| Compound | Space group | Method | Remark | Total magnetic moment per formula unit [μB] |
|---|---|---|---|---|
| orthorhombic RbGeSbO5 | Pna21 | DFT (r2SCAN) | - | 0.00 |
| B20 MnSi | P213 | DFT (PBEsol) | - | 0.96 |
| cubic Li12SiH16 | I-43m | DFT (r2SCAN) | - | 0.00 |
| orthorhombic Ba3Ni4C16 | Fmmm | r²SCAN+rVV10 | the magnetic order is undecided | 1.80 |
| orthorhombic Ni3PdAu2Zn2 | Fmmm | DFT (PBEsol) | another spin order may be lower | 0.89 |
| trigonal BaTiTeO6 | P312 | DFT (r2SCAN) | - | 0.00 |
| tetragonal Fe2CrO4 | P4122 | r²SCAN+U | the magnetic order is undecided | 2.00 |
| perovskite NaSbO3 | Pnma | DFT (r2SCAN) | - | 0.00 |
| SnAs2O5 | P2/c | r²SCAN+rVV10 | - | 0.00 |
| rhombohedral Y3VAu5 | R-3 | DFT (PBE) | another spin order may be lower | 2.60 |
| triclinic Ge8Se7S | P-1 | r²SCAN+rVV10 | - | 0.00 |
| orthorhombic Li2O3(O2) | Pmn21 | DFT (r2SCAN) | the magnetic order is undecided | 0.00 |
| cubic NbCo4Ag | F-43m | DFT (PBEsol) | - | 3.07 |
| MnFe2In3 | P4/mmm | hybrid DFT (HSE06) | not the ground state | 8.94 |
| orthorhombic B2AsP | Pna21 | hybrid DFT (HSE06) | - | 0.00 |
| rhombohedral LuFe2O4 | R-3m | r²SCAN+rVV10 | in its own antiferromagnetic order | 0.00 |
| orthorhombic Ac2MgTe7 | Cmmm | r²SCAN+rVV10 | - | 0.00 |
| cubic CoCu4In | F-43m | DFT (PBEsol) | not the ground state | 1.05 |
| monoclinic Cu2MnTlF7 | C2/c | PBE+U | - | 0.00 |
| MnFeAu4Pd3 | Cm | DFT (PBEsol) | another spin order may be lower | 7.70 |
| monoclinic Ba2N2Se | C2/c | r²SCAN+rVV10 | - | 0.00 |
| orthorhombic AlN | Pmn21 | DFT (r2SCAN) | - | 0.00 |
| tetragonal LaNiGe | P4/nmm | DFT (r2SCAN) | - | 0.00 |
| tetragonal Hf2Co4AgAu | I4/mmm | LDA+SOC | another spin order may be lower | 1.58 |